Computed values

DFT-LDA gives monoclinic Ga$_2$V$_2$O$_7$ [C2/m] (remark: another spin order may be lower) a total magnetic moment of 2.00 μB/formula unit.

TM predicts that monoclinic Na$_2$TiCrTe$_4$ [P2/m] (remark: another spin order may be lower) has a total magnetic moment of 4.0 μB/formula unit.

HSE gives SrPoO3 [R3c] a total magnetic moment of 0.00 μB/formula unit.

r²SCAN predicts that Cs3NaTiO4 [Pnma] has a total magnetic moment of 0.00 μB/formula unit.

r2SCAN+rVV10 gives hexagonal Sc$_2$GaAlO$_6$ [P-6m2] a total magnetic moment of 0.00 μB/formula unit.

r2SCAN+rVV10 gives Ca3Pb2Sn4 [Cmmm] a total magnetic moment of 0.00 μB/formula unit.

HISS predicts that monoclinic Co$_2$Au$_{10}$In$_3$Sn [Cm] (remark: another spin order may be lower) has a total magnetic moment of 3.89 μB/formula unit.

r2SCAN+rVV10 predicts that Al₂BiO₅ [No. 26] has a total magnetic moment of 0.00 μB/formula unit.

r2SCAN+rVV10 gives tetragonal GaGe$_2$As [I-42d] a total magnetic moment of 0.00 μB/formula unit.

r2SCAN+rVV10 gives tetragonal In$_2$Se$_2$S [I4$_1$/amd] a total magnetic moment of 0.00 μB/formula unit.

r2SCAN+rVV10 predicts that cubic ScCo$_3$C [Pm-3m] has a total magnetic moment of 3.14 μB/formula unit.

r²SCAN gives monoclinic Cu$_5$Al$_9$TiS$_{20}$ [Cm] (remark: the magnetic order is undecided) a total magnetic moment of 0.07 μB/formula unit.